Calculated properties

DFT (r2SCAN) gives Fe5Ir4 (space group R-3m) a unit cell volume (hexagonal axes, Z = 3) of 356.4 Å³ and a volume per atom of 13.20 Å³.
r2SCAN+SOC predicts that Nb4Au (space group I4/m, no. 87) has a cell volume of 178.7 Å³ and a number of formula units Z of 2.